Calculated properties

We ran MS-PBEl on rhombohedral Sc<sub>6</sub>MnZnN<sub>2</sub> (R32, #155) (remark: doubtful: it includes the strain energy of another functional's geometry) and found that its enthalpy of formation is -0.83 eV atom⁻¹.

We ran r2SCAN on cubic LiAg<sub>3</sub>TiS<sub>4</sub> (P-43m, #215) and found that its enthalpy of formation is -0.81 eV atom⁻¹.